Calculated properties

Gd3O10U2 (#8) by r2SCAN+U => effective density of valence states at 300 K 1.3e+21 per cm³, distance to the next valence band of its spin 1.01 eV, distance to the valence top of the other spin 0.91 eV
a-LaZrOx (La:Zr = 60:40) by r2SCAN+rVV10 (remark: a learned potential made the glass) => electronic dielectric constant 4.41, static dielectric constant 25.5
MgLa2TiO6 (R-3) by DFT-HSE06 => lowest optical phonon at the zone centre (negative if imaginary) -39.26 cm⁻¹
F12FeSb2 (#2) by r2SCAN+U+rVV10 => electron effective mass 0.75 electron masses
FeO4Sb2 (#135) by r2SCAN+U => formation energy -1.51 eV per atom
OZn (#156), (0001) in-plane biaxial strain of +2.4% by DFT-PBEsol => lowest optical phonon at the zone centre (negative if imaginary) 57.99 cm⁻¹
BiCoO6Ru (#149) by r2SCAN+U => field gradient Vzz (Bi) -8.55 ×10²¹ V/m², field gradient's asymmetry (Bi) 0.00, quadrupole coupling size (Bi) 87.2 MHz, highest NQR line (Bi) 14.5 MHz, field gradient Vzz (Co) 0.11 ×10²¹ V/m², field gradient's asymmetry (Co) 0.00
Ca3Ag8 (C2/m) by DFT-r2SCAN => daylight through a 10 nm film 42 %, width of hyperbolic range 0.00 eV, mean interband ε2 from 800 to 2500 nm 35
PbTe4Zn3 (#221) by DFT-PBEsol => density of states within about 0.2 eV of the Fermi level 0.262 states/eV per atom, shear modulus (Hill average) 26.50 GPa, Young's modulus (Hill average) 68.77 GPa, elastic constant C11 99.28 GPa, elastic constant C12 35.28 GPa, elastic constant C44 23.36 GPa
Mn2Pd8Te (C2/m) by DFT-r2SCAN => elastic constant (C44) 62.5 GPa, elastic constant (C55) 26.0 GPa, elastic constant (C66) 53.7 GPa, elastic constant (C15) -20.8 GPa, elastic constant (C25) -5.2 GPa, elastic constant (C35) 14.6 GPa
InScSnZn (#47) by DFT-r2SCAN => width of hyperbolic range 0.00 eV, mean interband ε2 from 800 to 2500 nm 34
HoAgTe2 (P-421m) by r2SCAN+rVV10 => shear modulus 24.2 GPa, Young's modulus 62.3 GPa, Poisson ratio 0.29, density 7.62 g/cm³, hydrostatic bulk modulus 49.1 GPa, universal anisotropy index 0.77; vs expt.: HoAgTe2 (tetragonal, AgGdTe2 type): density = 7.6 g/cm³ (X-ray)
alpha-HIO3 by r2SCAN+rVV10 => electrons per atom (filled shells, H 1s) 0.3, band centre from the valence band top (filled shells, H 1s) -6.46 eV, electrons per atom (filled shells, I 5p) 2.2, band centre from the valence band top (filled shells, I 5p) -5.08 eV, electrons per atom (filled shells, O 2p) 4.9, band centre from the valence band top (filled shells, O 2p) -2.44 eV
Ba3CrO9Sn2 (#12) by r2SCAN+U => Neel temperature 3.9 K, mean field temperature 6.0 K, Curie Weiss temperature -4.5 K, magnon bandwidth 1.7 meV, fastest magnon speed 1.0 km/s, slowest magnon speed 0.43 km/s
K2MnU3O11 (R-3c) by r2SCAN+U => mean on site force constant (K) 43 N/m, mean on site force constant (Mn) 104 N/m, mean on site force constant (U) 616 N/m, mean on site force constant (O) 166 N/m
BaSrTi2N4 (P4mm), at 300 K by DFT-r2SCAN => lattice thermal conductivity 7.3 W/(m K), isotopically pure lattice thermal conductivity 7.4 W/(m K), lattice thermal conductivity in 100 nm grains 5.1 W/(m K), lattice thermal diffusivity 3.4 mm²/s, isochoric heat capacity 2.13 MJ/(m³ K), heat capacity weighted anharmonic linewidth percent of frequency 1.8
MnNb2Ti4 (#12) by DFT-r2SCAN => magnetic moment 0.00 μB per atom
F5PuRb (#2) by r2SCAN+U => volume 16.8 Å³ per atom
dolomite-type B2O6SnSr by r2SCAN+U, at the ground state's structure => estimated depth of Ce³⁺'s 5d level below the conduction band 0.33 eV
LaPSSr (#160) by r2SCAN+rVV10 shifted to the HSE06 gap => refractive index at 589 nm (across c) 3.24, refractive index at 589 nm (along c) 3.29
alpha-Zr (#194), 600 K by DFT-r2SCAN => frequency below which heat is carried (50%) 111 cm-1, frequency below which heat is carried (90%) 149 cm-1
scheelite LuNbO4, hydrogen at an interstitial site, in the growth environment that most promotes this defect by r2SCAN with HSE06 band edges => formation energy with Fermi level at valence band top (charge +1) -1.76 eV, formation energy with Fermi level at valence band top (charge 0) 2.55 eV, formation energy with Fermi level at valence band top (charge -1) 6.36 eV
CsGaSi9Te2Ti6 (#115) by r2SCAN+rVV10 => volume 17.4 Å³ per atom
NiPd2V (#139) by r2SCAN+SOC => orbital moments (spins along [1 −1 0], V) -0.007 μB, orbital moments (spins along [1 −1 0], Ni) 0.039 μB